| compound | symmetry | system | theory | remark | enthalpy of dissolution of the solute from its elemental form [eV] |
|---|---|---|---|---|---|
| Co2FeAl | Fm-3m | single rhodium impurity atom | r²SCAN | it replaces Co; with a chemical potential of -0.45 eV for the replaced atom | -1.10 |